DFT results

| crystal | space group | functional | remark | result |
|---|---|---|---|---|
| L12 FePt3 | - | DFT (PBE) | not the ground state | conventional cell volume 59.71 Å³; number of atoms in the cell 4; volume per atom 14.93 Å³ |
| Hg2Ta2O7 pyrochlore | - | DFT (r2SCAN) | - | conventional cell volume 1152 Å³; number of formula units Z 8 |
| VNiGe2Si2 | F222, No. 22 | DFT (PBEsol) | - | conventional cell volume (Z = 4) 321.4 Å³ |
| Ca6AgZn2 | Immm, No. 71 | DFT (r2SCAN) | - | conventional cell volume (36 atoms) 1121 Å³ |
| W3Ta2Mo7 | Immm, No. 71 | DFT (PBEsol) | - | conventional cell volume 377.6 Å³; number of formula units Z 2 |
| cubic SrSnO3 | - | DFT (PBE) | - | conventional cell volume 68.96 Å³; number of formula units Z 1 |
| Ru3Te4 | R-3m | r2SCAN+rVV10 | - | conventional cell volume (hexagonal axes, Z = 3) 486.7 Å³ |
| NpHI2 | Cm | r2SCAN+rVV10 | - | conventional cell volume (Z = 2) 225.0 Å³ |
| TaWS2Se2 | P-6m2, No. 187 | PBE+D3(BJ) | - | conventional cell volume 115.6 Å³; number of atoms in the cell 6 |
| NaCl-type SrS | - | DFT (PBEsol) | - | conventional cell volume (Z = 4) 213.8 Å³ |
| ScTa2B6 | P6/mmm, No. 191 | DFT (r2SCAN) | - | conventional cell volume (9 atoms) 83.25 Å³; volume per atom 9.250 Å³ |
| Ga3Al2PAs4 | Cm, No. 8 | PET-OMAD-S (machine-learned potential) | - | conventional cell volume 445.0 Å³; number of atoms in the cell 20 |
| Sn7Se5Te2 | R-3m, No. 166 | HISS | - | conventional cell volume (hexagonal axes) 1192 Å³; number of atoms in the cell 42 |
| AgPb2GaS4 | Pmn2_1, No. 31 | PET-MAD-S 1.6 (machine-learned potential) | - | conventional cell volume (Z = 2) 440.2 Å³ |
| PbMgZn2Te4 | R3m, No. 160 | DFT (r2SCAN) | - | conventional cell volume (hexagonal axes, 24 atoms) 765.6 Å³; volume per atom 31.90 Å³ |
| Rb2Cr2TiTe6 | C2/m, No. 12 | r2SCAN+rVV10 | - | conventional cell volume 712.4 Å³; number of atoms in the cell 22; volume per atom 32.38 Å³ |
| Ca3B2O4F4 | C2, No. 5 | DFT (r2SCAN) | - | conventional cell volume 319.3 Å³; number of atoms in the cell 26; volume per atom 12.28 Å³ |
| BiGeTe3 | R-3, No. 148 | DFT-LDA | - | conventional cell volume (hexagonal axes) 941.1 Å³; number of atoms in the cell 30 |
| defect chalcopyrite HgGa2Se4 | I-4 | PET-OMat-S (machine-learned potential) | - | conventional cell volume (14 atoms) 381.0 Å³; volume per atom 27.22 Å³ |
| ordered AuGa1.5Al1.5 | P-4m2, No. 115 | PET-MAD-S 1.6 (machine-learned potential) | - | conventional cell volume 128.5 Å³; number of atoms in the cell 8; volume per atom 16.06 Å³ |
| C18H20Cu2I2N2O4S2 | P-1, No. 2 | r2SCAN+rVV10 | - | conventional cell volume 536.0 Å³; number of formula units Z 1 |
| MgCd2Te3 | P3m1, No. 156 | DFT-LDA | - | conventional cell volume (6 atoms) 200.4 Å³ |
| ZnO | F-43m, No. 216 | DFT (PBE) | - | conventional cell volume 99.19 Å³; number of formula units Z 4 |
| YPdCu4 | R3m, No. 160 | DFT (PBEsol) | - | conventional cell volume (hexagonal axes, 18 atoms) 263.2 Å³ |
| Li2GeN2 | I-42d | DFT (r2SCAN) | - | conventional cell volume 199.4 Å³; number of formula units Z 4 |
| Ba4SiGe3 | Cm, No. 8 | DFT (PBEsol) | - | conventional cell volume 498.8 Å³; number of formula units Z 2; volume per atom 31.18 Å³ |
| HoPt | Pnma | DFT (r2SCAN) | - | conventional cell volume 171.7 Å³; number of formula units Z 4 |
| PbSn | P4/mmm, No. 123 | DFT (PBEsol) | - | conventional cell volume 60.31 Å³; number of formula units Z 1; volume per atom 30.15 Å³ |
| Y4Hf2As3P3 | Cm, No. 8 | BEEF-vdW | - | conventional cell volume 525.1 Å³; number of formula units Z 2 |
| half-Heusler ErPdSb | - | PET-OMat-S (machine-learned potential) | - | conventional cell volume 282.5 Å³; number of atoms in the cell 12; volume per atom 23.54 Å³ |
| MnVAs2Br2 | Pm, No. 6 | DFT (PBEsol) | - | conventional cell volume (6 atoms) 120.7 Å³; volume per atom 20.12 Å³ |
| BiCu3S4 | I-42m, No. 121 | DFT (r2SCAN) | - | conventional cell volume (Z = 2) 323.4 Å³ |